Zn<sub>4</sub>P<sub>6</sub>N<sub>12</sub>S (#217) was studied in DFT (r2SCAN), where its B/G equals 1.89, its longitudinal speed of sound equals 8.46 km s⁻¹, its transverse sound velocity equals 4.71 km s⁻¹, its v<sub>m</sub> equals 5.25 km s⁻¹, its Debye characteristic temperature equals 685 K and its minimum phonon thermal conductivity equals 1.9 W/(m K).
The (011) surface of Zr2Fe3Ni (P1) was studied in DFT (r2SCAN), where its specific surface energy equals 2.25 J m-2.
Within DFT (r2SCAN), NiRhCu<sub>4</sub> (#123) is found to have a net magnetization of 0.13 T and a DOS spin polarization at E<sub>F</sub> of -22 %.
Within hybrid DFT (HSE06), CoHfF<sub>6</sub> (#166) is found to have a computed VBM–CBM gap of 5.15 eV.